Computed values

Calculations on Ba3AuIn3 (C2/m, #12) with r2SCAN yield an E above hull of 74 meV atom⁻¹, a cohesive energy of 2.99 eV/atom, a density of states at the Fermi level of 0.65 per eV per atom, a γ_bare of 10.71 mJ/(mol K²), a density of 6.28 g/cm3 and an E_form (SOC) of -0.604 eV/atom. Calculations on glassy Si0.66B0.34OxNy (N/(N+O) = 0.6) with r2SCAN+rVV10 (remark: a learned potential made the glass) yield a S_vib(300 K) of 1.26 k_B per atom and a vibrational zero-point energy of 118 meV atom⁻¹. With r2SCAN, we obtain for CaGaIrO6 (P-31c) a vibrational entropy S_vib at T = 50 K of 14.4 J/(mol K), a vibrational entropy S_vib at T = 100 K of 47.7 J/(mol K), a vibrational entropy S_vib at T = 200 K of 119.7 J/(mol K), a vibrational entropy S_vib at T = 298 K of 180.9 J/(mol K), a vibrational entropy S_vib at T = 600 K of 315.9 J/(mol K) and a vibrational entropy S_vib at T = 1000 K of 425.7 J/(mol K). With r2SCAN+rVV10, we obtain for glassy Zn0.66In0.29Si0.05O1.195 (remark: a learned potential made the glass) a S_vib(300 K) of 2.77 k_B per atom and a vibrational zero-point energy of 60.7 meV atom⁻¹. With PBEsol+DMFT, we obtain for CoSb2 (I4/mcm, #140) a Sommerfeld coefficient of 8.883 mJ/(mol K²). Calculations on glassy Sn0.43Ga0.36In0.21O1.715 with r2SCAN+rVV10 (remark: a learned potential made the glass) yield a S_vib(300 K) of 2.41 k_B per atom and a vibrational zero-point energy of 68.1 meV atom⁻¹. With PBEsol+DMFT, we obtain for NbTa2 (Fd-3m, #227) (in the unit cell of ZrTa2) a Sommerfeld coefficient of 12.297 mJ/(mol K²). With r2SCAN, we obtain for Mn2Ni3P (R-3m, #166) an E above hull of 2 meV atom⁻¹, a cohesive energy of 4.42 eV/atom, a density of states at the Fermi level of 0.60 per eV per atom, a γ_bare of 8.52 mJ/(mol K²) and a density of 7.47 g/cm3. With PET-OMAD-S (machine-learned potential), we obtain for NiAs-type MgSe (P63/mmc, #194) an entropy at 298.15 K of 65.44 J/(mol K). In the lab, MgSe (phase not stated) shows a standard entropy of 62.8 J/(mol K) (298 K). With r2SCAN, we obtain for Ti6InGa (P-6m2) an E above hull of 24 meV atom⁻¹, a cohesive energy of 4.42 eV/atom, a density of states at the Fermi level of 0.45 per eV per atom, a γ_bare of 8.56 mJ/(mol K²) and a density of 5.69 g/cm3. With r2SCAN, we obtain for ScMo2Fe9 (R-3m, #166) an E above hull of 127 meV atom⁻¹, a cohesive energy of 4.69 eV/atom, a density of states at the Fermi level of 0.63 per eV per atom, a γ_bare of 17.8 mJ/(mol K²) and a density of 7.73 g/cm3. Calculations on LaRuIrSi2 (I-4m2, #119) with r2SCAN yield an E above hull of 0.0 meV atom⁻¹, a cohesive energy of 6.40 eV/atom, a density of states at the Fermi level of 0.45 per eV per atom, a γ_bare of 5.30 mJ/(mol K²), a density of 9.13 g/cm3 and an E_form (SOC) of -1.058 eV/atom. With r2SCAN, we obtain for La2PdAu (Amm2, #38) an E above hull of 8 meV atom⁻¹, a cohesive energy of 4.71 eV/atom, a density of states at the Fermi level of 0.93 per eV per atom, a γ_bare of 8.76 mJ/(mol K²), a density of 9.02 g/cm3 and an E_form (SOC) of -0.880 eV/atom. Calculations on FeIr6Zn (P4/mmm, #123) with r2SCAN yield an E above hull of 99 meV atom⁻¹, a cohesive energy of 6.14 eV/atom, a density of states at the Fermi level of 0.81 per eV per atom, a γ_bare of 15.36 mJ/(mol K²), a density of 18.99 g/cm3 and an E_form (SOC) of -0.034 eV/atom. Calculations on HfZr2CoNi2Al3 (Amm2) (+2% biaxial strain in the (001) plane) with PBEsol+DMFT yield a Sommerfeld coefficient of 16.533 mJ/(mol K²). Calculations on SrBON (R-3c) with a learned potential, harmonic, on a structure that the potential relaxed and DFT didn't yield an ω_upper/ω_lower of the lowest phonon gap (MLIP, 1 if none) of 1.05, a MLIP zero-point energy E_ZPE of 97.0 meV atom⁻¹ and a vibrational entropy at 298 K from a machine-learning potential of 68.8 J/(mol K). Calculations on MnSeO4 (Cmcm) with r2SCAN+U yield a vibrational entropy S_vib at T = 50 K of 9.6 J/(mol K), a vibrational entropy S_vib at T = 100 K of 34.2 J/(mol K), a vibrational entropy S_vib at T = 200 K of 84.0 J/(mol K), a vibrational entropy S_vib at T = 298 K of 124.2 J/(mol K), a vibrational entropy S_vib at T = 600 K of 211.8 J/(mol K) and a vibrational entropy S_vib at T = 1000 K of 283.8 J/(mol K). With r2SCAN, we obtain for SrGaTeO6 (P-31c, #163) an E above hull of 122 meV atom⁻¹, a cohesive energy of 4.43 eV/atom, a density of states at the Fermi level of 0.86 per eV per atom, a γ_bare of 18.36 mJ/(mol K²), a density of 5.07 g/cm3 and an E_form (SOC) of -1.760 eV/atom. With r2SCAN, we obtain for La2Pd5Zn4 (Fmmm, #69) an E above hull of 40 meV atom⁻¹, a cohesive energy of 3.79 eV/atom, a density of states at the Fermi level of 0.41 per eV per atom, a γ_bare of 10.8 mJ/(mol K²) and a density of 8.52 g/cm3. With r2SCAN, we obtain for Y2CoAs (Amm2, #38) an E above hull of 97 meV atom⁻¹, a cohesive energy of 4.83 eV/atom, a density of states at the Fermi level of 0.39 per eV per atom, a γ_bare of 3.64 mJ/(mol K²) and a density of 5.98 g/cm3. Calculations on CaAuZn2Si (I4mm, #107) with r2SCAN yield an E above hull of 0.0 meV atom⁻¹, a cohesive energy of 3.12 eV/atom, a density of states at the Fermi level of 0.28 per eV per atom, a γ_bare of 3.30 mJ/(mol K²), a density of 7.05 g/cm3 and an E_form (SOC) of -0.509 eV/atom. Calculations on HfRh2Si2 (I4/mmm, #139) with r2SCAN yield an E above hull of 40 meV atom⁻¹, a cohesive energy of 6.29 eV/atom, a density of states at the Fermi level of 0.34 per eV per atom, a γ_bare of 3.95 mJ/(mol K²), a density of 9.73 g/cm3 and an E_form (SOC) of -0.966 eV/atom. With r2SCAN+rVV10, we obtain for glassy Ge37S50Se13 (remark: a learned potential made the glass) a S_vib(300 K) of 3.93 k_B per atom and a vibrational zero-point energy of 38.5 meV atom⁻¹. Calculations on SrAgZn (C2/m, #12) with r2SCAN yield an E above hull of 17 meV atom⁻¹, a cohesive energy of 2.31 eV/atom, a density of states at the Fermi level of 0.58 per eV per atom, a γ_bare of 4.11 mJ/(mol K²) and a density of 5.88 g/cm3. With r2SCAN+rVV10, we obtain for Y8AsTe4Se3 (R-3m, #166) an E above hull of 27 meV atom⁻¹, a cohesive energy of 5.30 eV/atom, a density of states at the Fermi level of 0.36 per eV per atom, a γ_bare of 13.4 mJ/(mol K²), a density of 6.03 g/cm3 and an E_form (SOC) of -1.802 eV/atom. Calculations on CaScSn6 (P4/mmm, #123) with r2SCAN yield an E above hull of 88 meV atom⁻¹, a cohesive energy of 3.50 eV/atom, a density of states at the Fermi level of 0.40 per eV per atom, a γ_bare of 7.60 mJ/(mol K²), a density of 6.52 g/cm3 and an E_form (SOC) of -0.292 eV/atom. With r2SCAN, we obtain for LaAlSn (P-6m2, #187) an E above hull of 11 meV atom⁻¹, a cohesive energy of 4.27 eV/atom, a density of states at the Fermi level of 0.17 per eV per atom, a γ_bare of 1.23 mJ/(mol K²), a density of 5.87 g/cm3 and an E_form (SOC) of -0.678 eV/atom. With r2SCAN, we obtain for Ca2Pd2In (Cmmm, #65) an E above hull of 71 meV atom⁻¹, a cohesive energy of 3.65 eV/atom, a density of states at the Fermi level of 0.43 per eV per atom, a γ_bare of 5.00 mJ/(mol K²) and a density of 5.72 g/cm3. With r2SCAN, we obtain for CuU3O10 (P-1, #2) a heat capacity at 50 K and constant volume of 57 J/(mol K), a heat capacity at 100 K and constant volume of 140 J/(mol K), a heat capacity at 200 K and constant volume of 235 J/(mol K), a heat capacity at 298 K and constant volume of 280 J/(mol K), a heat capacity at 600 K and constant volume of 326 J/(mol K) and a heat capacity at 1000 K and constant volume of 340 J/(mol K). With r2SCAN, we obtain for TiIrAuZn (P4mm, #99) an E above hull of 53 meV atom⁻¹, a cohesive energy of 4.72 eV/atom, a density of states at the Fermi level of 0.49 per eV per atom, a γ_bare of 4.60 mJ/(mol K²), a density of 13.63 g/cm3 and an E_form (SOC) of -0.548 eV/atom. With r2SCAN, we obtain for ThWB4 (Cmmm, #65) an E above hull of 0.0 meV atom⁻¹, a cohesive energy of 7.00 eV/atom, a density of states at the Fermi level of 0.33 per eV per atom, a γ_bare of 4.68 mJ/(mol K²), a density of 11.18 g/cm3 and an E_form (SOC) of -0.549 eV/atom. As measured, it has a density of 11.25 g/cm³ (X-ray density, X-ray diffraction). With r2SCAN, we obtain for ZrMn3Rh4 (Im-3m, #229) an E above hull of 0.0 meV atom⁻¹, a cohesive energy of 5.27 eV/atom, a density of states at the Fermi level of 0.45 per eV per atom, a γ_bare of 8.56 mJ/(mol K²) and a density of 9.28 g/cm3.